Calculated properties

compound; space group; functional; shear modulus of elasticity [GPa]; tensile modulus [GPa]; Poisson's ratio; ρ_calc [g/cm³]; incompressibility K [GPa]; universal anisotropy index A^U
Fe4Ti2O9; P-1, no. 2; r2SCAN+U; 71.8; 192; 0.33; 4.91; 191; 0.28